First-principles data

According to r2SCAN+rVV10, from the Fermi surface, tetragonal SrInN (P4/nmm) has a direction-averaged plasma frequency of 3.88 eV.